Simulation summary

Nb$_{2}$Hf$_{3}$Ge$_{3}$ (space group P6$_{3}$/mcm) was studied in r2SCAN, where its unscreened Drude ħω_p equals 2.84 eV, its lowest of the three principal unscreened plasma energies equals 2.17 eV, its lowest plasmon excitation energy equals 19.35 eV, its α$_{s}$ (opaque sample) equals 46 %, its light transmittance τ$_{v}$ of a 10 nm layer equals 20 % and its width of the hyperbolic frequency range equals 0.00 eV.